DFT results

Crystal & Space group & Theory & Result \\
\hline
Cl6Fr2KMo & Fm-3m, #225 & r2SCAN+U+rVV10 shifted to the HSE06 gap & photon energy at which the direct absorption coefficient reaches 10 μm⁻¹ 5.25 eV; direct absorption coefficient at 589 nm 0.00 per μm; theoretical maximum power conversion efficiency of a 0.5 μm thick solar cell from direct absorption 0.0 % \\
Ba4NaO12Sb3 & Im-3m, #229 & r2SCAN shifted to the HSE06 gap & photon energy at which the direct absorption coefficient reaches 10 μm⁻¹ 5.08 eV; direct absorption coefficient at 589 nm 0.00 per μm; theoretical maximum power conversion efficiency of a 0.5 μm thick solar cell from direct absorption 0.0 % \\
K4CuZn3F12 & Im-3m & r2SCAN shifted to the HSE06 gap & photon energy at which the direct absorption coefficient reaches 10 μm⁻¹ 6.54 eV; direct absorption coefficient at 589 nm 0.00 per μm; theoretical maximum power conversion efficiency of a 0.5 μm thick solar cell from direct absorption 0.0 % \\
F6Fr2NaRh & Fm-3m, #225 & r2SCAN shifted to the HSE06 gap & photon energy at which the direct absorption coefficient reaches 10 μm⁻¹ 7.31 eV; direct absorption coefficient at 589 nm 0.00 per μm; theoretical maximum power conversion efficiency of a 0.5 μm thick solar cell from direct absorption 0.0 % \\
Y3CuSe6 & P21/m & r2SCAN shifted to the HSE06 gap & photon energy at which the direct absorption coefficient reaches 10 μm⁻¹ 1.74 eV; theoretical maximum power conversion efficiency of a 0.5 μm thick solar cell from direct absorption 29.2 % \\
GdVF6 & Fm-3m & r2SCAN+U shifted to the HSE06 gap & photon energy at which the direct absorption coefficient reaches 10 μm⁻¹ 7.63 eV; direct absorption coefficient at 589 nm 0.00 per μm; theoretical maximum power conversion efficiency of a 0.5 μm thick solar cell from direct absorption 0.2 % \\
Ag2Cl8CuPu & P-1, #2 & r2SCAN+rVV10 shifted to the HSE06 gap & photon energy at which the direct absorption coefficient reaches 10 μm⁻¹ 1.67 eV; theoretical maximum power conversion efficiency of a 0.5 μm thick solar cell from direct absorption 31.5 % \\
Br6Fr2ScTl & Fm-3m, #225 & r2SCAN+rVV10 shifted to the HSE06 gap & photon energy at which the direct absorption coefficient reaches 10 μm⁻¹ 4.78 eV; direct absorption coefficient at 589 nm 0.00 per μm; theoretical maximum power conversion efficiency of a 0.5 μm thick solar cell from direct absorption 0.0 % \\
H4Li3Rh & Cmcm, #63 & r2SCAN shifted to the HSE06 gap & photon energy at which the direct absorption coefficient reaches 10 μm⁻¹ 1.20 eV; theoretical maximum power conversion efficiency of a 0.5 μm thick solar cell from direct absorption 28.4 % \\
AsCs3O3 & P213, #198 & r2SCAN+rVV10 shifted to the HSE06 gap & photon energy at which the direct absorption coefficient reaches 10 μm⁻¹ 4.53 eV; direct absorption coefficient at 589 nm 0.00 per μm; theoretical maximum power conversion efficiency of a 0.5 μm thick solar cell from direct absorption 0.0 % \\
CsEuMnO3 & Cmcm, #63 & r2SCAN+U shifted to the HSE06 gap & photon energy at which the direct absorption coefficient reaches 10 μm⁻¹ 1.67 eV; theoretical maximum power conversion efficiency of a 0.5 μm thick solar cell from direct absorption 26.3 % \\
Fr2PoCl6 & Fm-3m & r2SCAN shifted to the HSE06 gap with spin–orbit coupling & photon energy at which the direct absorption coefficient reaches 10 μm⁻¹ 3.33 eV; direct absorption coefficient at 589 nm 0.00 per μm; theoretical maximum power conversion efficiency of a 0.5 μm thick solar cell from direct absorption 1.9 % \\
Na3O12Pa4Rb & Im-3, #204 & r2SCAN shifted to the HSE06 gap & photon energy at which the direct absorption coefficient reaches 10 μm⁻¹ 5.78 eV; direct absorption coefficient at 589 nm 0.00 per μm; theoretical maximum power conversion efficiency of a 0.5 μm thick solar cell from direct absorption 0.0 % \\
O5RuS & C2/c, #15 & r2SCAN shifted to the HSE06 gap & photon energy at which the direct absorption coefficient reaches 10 μm⁻¹ 2.33 eV; direct absorption coefficient at 589 nm 0.00 per μm; theoretical maximum power conversion efficiency of a 0.5 μm thick solar cell from direct absorption 15.3 % \\
ZnSc2O4 & Fd-3m & r2SCAN shifted to the HSE06 gap & photon energy at which the direct absorption coefficient reaches 10 μm⁻¹ 6.28 eV; direct absorption coefficient at 589 nm 0.00 per μm; theoretical maximum power conversion efficiency of a 0.5 μm thick solar cell from direct absorption 0.0 % \\
Sr2ZrSnO6 & Fm-3m & r2SCAN shifted to the HSE06 gap & photon energy at which the direct absorption coefficient reaches 10 μm⁻¹ 6.68 eV; direct absorption coefficient at 589 nm 0.00 per μm; theoretical maximum power conversion efficiency of a 0.5 μm thick solar cell from direct absorption 0.0 % \\